First-principles data

We ran DFT (r2SCAN) on AlAs2LiNa2 (Ibam) and found that its shortest Al–As bond length is 2.50 Å, its shortest Li–As bond length is 2.64 Å and its shortest Na–As bond length is 3.00 Å.
We ran r²SCAN+rVV10 on CuLa2Se4 (P21/m) and found that its shortest Cu–Se bond length is 2.38 Å and its shortest La–Se bond length is 2.99 Å.
When Y4O(NO3)(OH)9 (yttrium oxide hydroxide nitrate) (P21) is calculated with DFT (r2SCAN), the shortest H–O bond length is 0.96 Å, the shortest N–O bond length is 1.24 Å and the shortest Y–O bond length is 2.23 Å.
When ordered Ba1.5Sr0.5GeO4 (P-3m1) is calculated with DFT (r2SCAN), the shortest Ge–O bond length is 1.73 Å, the shortest Ba–O bond length is 2.39 Å and the shortest Sr–O bond length is 2.40 Å.
We ran DFT (r2SCAN) on LaSc2Y9 (P4/mmm) and found that its shortest Y–Sc bond length is 3.51 Å, its distance between nearest yttrium atoms is 3.52 Å and its shortest La–Y bond length is 3.58 Å.
We ran DFT (r2SCAN) on Ba2Pd(PO4)2 (C2/m) and found that its shortest P–O bond length is 1.51 Å, its shortest Pd–O bond length is 2.02 Å and its shortest Ba–O bond length is 2.63 Å.
When BSeF (Pm) is calculated with r²SCAN+rVV10, the shortest B–F bond length is 1.35 Å and the shortest B–Se bond length is 2.09 Å.
We ran r²SCAN+rVV10 on Bi2Te6Tl3U (C2/m) and found that its shortest Bi–Te bond length is 3.15 Å, its shortest U–Te bond length is 3.17 Å and its shortest Tl–Te bond length is 3.41 Å.
When SnGeS3 (P21/c) is calculated with r²SCAN+rVV10, the shortest Ge–S bond length is 2.20 Å and the shortest Sn–S bond length is 2.63 Å.
We ran r²SCAN+rVV10 on C28H24Co2N6O12 (P-1) and found that its shortest H–O bond length is 0.96 Å, its shortest N–H bond length is 1.02 Å, its shortest H–C bond length is 1.08 Å, its shortest C–O bond length is 1.22 Å, its shortest N–C bond length is 1.34 Å and its distance between nearest carbon atoms is 1.39 Å.
We ran r²SCAN+rVV10 on C20H12N2O4Pb (P-1) and found that its shortest H–C bond length is 1.08 Å, its shortest C–O bond length is 1.26 Å, its shortest N–C bond length is 1.32 Å, its distance between nearest carbon atoms is 1.36 Å and its shortest Pb–O bond length is 2.42 Å.
We ran DFT (r2SCAN) on α-manganese telluride and found that its shortest Mn–Te bond length is 2.90 Å.
We ran DFT (r2SCAN) on Au5Cu2Si (Cmcm) and found that its shortest Cu–Si bond length is 2.43 Å, its shortest Au–Si bond length is 2.44 Å and its shortest Cu–Au bond length is 2.72 Å.
When F6O6Sb4Zn3 (I-43m) is calculated with DFT (r2SCAN), the shortest Sb–O bond length is 1.99 Å and the shortest Zn–F bond length is 2.04 Å.
When CoNpPaS4 (P-1) is calculated with DFT (r2SCAN), the shortest Co–S bond length is 2.24 Å, the shortest Pa–S bond length is 2.73 Å and the shortest Np–S bond length is 2.77 Å.